Compound, Symmetry, Method, Remark, Calculated electronic band gap [eV], experiment
As2BGa, "R3m, no. 160", PBEsol, -, 0.25, -
ordered Mg0.5Cd0.5S, "Pna21, no. 33", G0W0 with spin-orbit coupling, -, 3.89, -
Ac3O6Sc, "R3, no. 146", r²SCAN, -, 4.00, -
C4Si3W, "P3m1, no. 156", GFN1-xTB (tight binding), -, 0.00, -
PbS3Ti, "P4mm, no. 99", PBEsol, doubtful: the gap is so narrow that the bands may be crossed or inverted, 0.06, -
GeMoW, "I-4m2, no. 119", PBEsol, -, 0.00, -
LiY2AgO4, C2, DD-r2SCANH with spin-orbit coupling, -, 2.88, -
CaRh3Si2, "Imma, no. 74", r²SCAN, -, 0.00, -
NbSi3C2Ge2, P3m1, GFN1-xTB (tight binding), -, 0.00, -
HgMoO4 (mercuric molybdate), "C2/c, no. 15", HSE06, -, 3.52, -
PbSb2S4, R-3m, rev-vdW-DF2, -, 0.47, "PbSb2S4 (zinkenite, orthorhombic): band gap 1.38 eV (77 K, photoconductivity spectra)"
K2PdICl4, P21/c, HSEsol, -, 1.69, -